CoGa2S4 (I-4) / r²SCAN / convex hull distance ΔE_hull 0.0 meV atom⁻¹ / cohesive energy E_c 3.92 eV/atom / ρ_calc 3.75 g/cc
AmGa₂Cl₈ (P2/c) / r²SCAN+rVV10 / convex hull distance ΔE_hull 0.0 meV atom⁻¹ / cohesive energy E_c 3.48 eV/atom / ρ_calc 3.73 g/cc / heat of formation with spin-orbit effects included -1.717 eV/atom
ZnTlI₃ (P1) / r²SCAN+rVV10 / convex hull distance ΔE_hull 27 meV atom⁻¹ / cohesive energy E_c 2.35 eV/atom / ρ_calc 5.49 g/cc / heat of formation with spin-orbit effects included -0.627 eV/atom
UFeCsN₃ (P2₁/m) / r²SCAN / convex hull distance ΔE_hull 22 meV atom⁻¹ / cohesive energy E_c 5.02 eV/atom / ρ_calc 6.67 g/cc / heat of formation with spin-orbit effects included -0.848 eV/atom